Q: What does r2SCAN give for L12 Rh3Ta (space group Pm-3m) (at a temperature of 300 K)?
A: The frequency below which phonons contribute 50% of κ_L is 125 cm⁻¹ and the frequency below which phonons contribute 90% of κ_L is 183 cm⁻¹.

Task: estimate the r²SCAN+rVV10 result for amorphous Zr0.58Pb0.37Ba0.05Ox (remark: a learned potential made the glass; this method failed its lab check; its conductivities tend to be low).
Answer: Allen-Feldman thermal conductivity at 100 K 0.304 W/(m K), Allen-Feldman thermal conductivity at 150 K 0.417 W/(m K), Allen-Feldman thermal conductivity at 200 K 0.498 W/(m K), Allen-Feldman thermal conductivity at 250 K 0.554 W/(m K), Allen-Feldman thermal conductivity at 400 K 0.640 W/(m K) and Allen-Feldman thermal conductivity at 500 K 0.666 W/(m K)

Task: estimate the r2SCAN result for Ag8Si (space group I4/mmm).
Answer: D_calc 9.672 g/cm^3, average nearest-neighbor distance 2.851 Å, length of lattice vector a 8.649 Å, lattice constant c 4.090 Å and mean distance d_avg of the 12 nearest atoms from the Si site 2.864 Å

Q: What does r²SCAN + SOC give for electrons in AgBa2SbO6 (space group I4/m) (remark: The undoped crystal's own electrons and holes change the coefficient by 10 μV/K or more up to 10¹⁸ per cm³ at 600 K and up to 10¹⁹ at 900 K, and the second set's often at heavier doping and lower temperature too. Those values hang on the gap, and on giving electrons and holes the same relaxation time. r2SCAN usually makes a gap too narrow. HSE06 gives these bands a gap of 1.86 eV)?
A: The maximum PF/τ at room temperature is 34 ×10¹⁰ W/(m K² s), the maximum PF/τ at 600 K is 45 ×10¹⁰ W/(m K² s) and the maximum PF/τ at 900 K is 48 ×10¹⁰ W/(m K² s).

Task: estimate the r²SCAN+rVV10 result for Tl4O3 (space group P21/m).
Answer: elastic modulus c44 11.4 GPa, elastic modulus c55 13.6 GPa, elastic modulus c66 21.7 GPa, elastic modulus c15 0.0 GPa, elastic modulus c25 0.3 GPa and elastic modulus c35 -0.9 GPa

Task: estimate the r2SCAN result for YbPtGa (space group Pnma).
Answer: unscreened free-electron (Drude) plasma energy 3.43 eV, minimum principal-axis bare plasma energy ħω_p,min 2.54 eV, energy of the lowest-lying plasmon 13.92 eV, plasmonic quality factor −ε_1/ε_2 at 633 nm 0.47, solar absorptance α_s (opaque) 37 % and T_vis of a 10 nm film 36 %

Q: What does r2SCAN give for InNb15 (space group Pm-3m)?
A: The elastic modulus c11 is 244 GPa, the elastic modulus c12 is 131 GPa and the elastic modulus c44 is 25.0 GPa.

Task: estimate the r2SCAN result for Mn3VP4 (space group Pm).
Answer: V 3d contribution to N(E_F) in states per eV per V atom 0.67, Mn 3d contribution to N(E_F) in states per eV per Mn atom 0.61 and P 3p contribution to N(E_F) in states per eV per P atom 0.14

Task: estimate the r²SCAN+rVV10 result for a (01-12) slab of IrRhSe3 (space group R-3).
Answer: surface formation energy 0.9 J m-2

Q: What does r²SCAN with HSE06's shift give for amorphous Ta0.74Hf0.26Ox (remark: a learned potential made the glass)?
A: The computed E_Tauc is 4.649 eV and the n at 633 nm is 2.113.

Task: estimate the r²SCAN+rVV10 result for ruthenium aluminide (110) on Hf2Ge (211), lattice match 2.
Answer: interfacial work of separation 4.14 J m-2, shortest nearest-neighbour distance across the interface 2.29 Å and contact potential difference 0.581 eV

Q: What does HSE06 + SOC give for electrons in VNb9O25 (space group I-4)?
A: The maximum PF/τ at room temperature is 6.4 ×10¹⁰ W/(m K² s), the maximum PF/τ at 600 K is 9.1 ×10¹⁰ W/(m K² s) and the maximum PF/τ at 900 K is 12 ×10¹⁰ W/(m K² s).

Task: estimate the r²SCAN+U result for MoInSrF6 (space group P-31c).
Answer: 5s-projected electron count per In site in the occupied bands 1.9, VBM-referenced center of mass of the occupied In 5s partial DOS -1.50 eV, 5p-projected electron count per In site in the occupied bands 0.4, VBM-referenced center of mass of the occupied In 5p partial DOS -4.91 eV, 4d-projected electron count per Mo site in the occupied bands 3.9 and VBM-referenced center of mass of the occupied Mo 4d partial DOS -2.83 eV

Q: What does r2SCAN give for NiNbHf2 (space group P4/mmm)?
A: The DOS at the Fermi level (SOC included) is 0.93 per eV per atom and the atomization energy per atom with SOC is 5.90 eV per atom.

Q: What does r²SCAN+rVV10 give for La6Ir2Se3S (space group C2/m)?
A: The computed band gap with SOC is 0.00 eV.

Task: estimate the r²SCAN+rVV10 result for CdRb2AsH (space group P21/m).
Answer: computed direct gap E_g^dir 1.81 eV

Task: estimate the r²SCAN+rVV10 result for amorphous Sn0.47Ga0.25Zn0.23In0.05Ox (remark: a learned potential made the glass).
Answer: optical dielectric constant 4.11 and static dielectric constant ε_0 14.5

Q: What does r2SCAN give for Al2ZnPd2Mg (space group P-3m1)?
A: The colour parameter L* is 82, the a* (CIELAB colour) is 0.00, the b* value is -3 and the CIELAB chroma C* is 3.

Q: What does r2SCAN give for TiNi5Zn2 (space group I4/mmm)?
A: The Ti 3d contribution to N(E_F) in states per eV per Ti atom is 0.48, the Ni 3d contribution to N(E_F) in states per eV per Ni atom is 0.72 and the Zn 3d contribution to N(E_F) in states per eV per Zn atom is 0.016.

Q: What does r²SCAN+rVV10 give for P-4m2 CdZnTe2(112) [zincblende (110)] on Fm-3m ZrO2(110)?
A: The interfacial work of separation is 0.77 J m-2, the shortest nearest-neighbour distance across the interface is 1.86 Å and the interface dipole Δ is 1.47 eV.

Q: What does r²SCAN+U give for β-MnO2 (space group P42/mnm)?
A: The manganese electric field gradient (V_zz) is 1.13 ×10²¹ V/m², the electric field gradient asymmetry η at the manganese nucleus is 0.65, the Mn quadrupolar coupling constant C_Q (absolute value) is 9.04 MHz, the highest nuclear quadrupole resonance frequency of manganese is 2.54 MHz, the oxygen electric field gradient (V_zz) is -11.4 ×10²¹ V/m² and the electric field gradient asymmetry η at the oxygen nucleus is 0.30.

Task: estimate the r2SCAN result for OsAc3 (space group R-3c).
Answer: magnetization M 0.0 μB per atom

Q: What does r²SCAN+rVV10 give for amorphous Nb0.39Ti0.34Hf0.27Ox (remark: a learned potential made the glass)?
A: The material density is 5.479 g/cm^3, the modulus of elasticity is 100.955 GPa, the ⟨CN_cation⟩ is 5.768, the average distance between bonded atoms is 1.998 Å and the energy of formation from the elements is -3.212 eV per atom.

Q: What does PBEsol give for a neutral missing Au atom (v_Au) (site 3 of 4) in Au5Ba2Ge3 (space group P-4m2) (supercell size: 30 atoms, reference: pure elements)?
A: The E_form is 1.1 eV.

Task: estimate the r2SCAN result for Y2GeWO8 (space group I-4).
Answer: highest polar LO phonon frequency 877 cm⁻¹

Q: What does r2SCAN give for PtV2Ti (space group P42/mmc)?
A: The colour parameter L* is 85, the a* (CIELAB colour) is 0.00, the b* value is 4 and the CIELAB chroma C* is 4.

Task: estimate the r²SCAN+U+rVV10 result for K3MnCl6 (space group P21/c).
Answer: mean Mn spin moment together with the spin it induces in its surroundings 4 μ_B

Task: estimate the r²SCAN with HSE06 band edges result for Fe replacing Zn (Fe_Zn) in ZnCa2O3 (space group Cmc21) (remark: further charges may be stable).
Answer: transition level ε(2+/+) measured down from the CBM 3.46 eV, transition level ε(+/0) measured from the VBM 3.08 eV and transition level ε(+/0) measured down from the CBM 0.98 eV

Task: estimate the RS-DDH result for Al3AsSb2 (space group I-4m2).
Answer: computed smallest valence-to-conduction band gap at the same k-point 1.456 eV

Task: estimate the r²SCANh result for GaZn2AgSe4 (space group I-42m).
Answer: low-frequency dielectric constant 10

Task: estimate the r²SCAN and r²SCAN+rVV10 result for BeCu2SiTe4 (space group I-42m).
Answer: highest polar LO phonon frequency 475 cm⁻¹

Q: What does r2SCAN give for Al4ZnCa3O10 (space group Pca21)?
A: The minimum Al–O interatomic distance is 1.73 Å, the minimum Zn–O interatomic distance is 1.90 Å and the minimum Ca–O interatomic distance is 2.31 Å.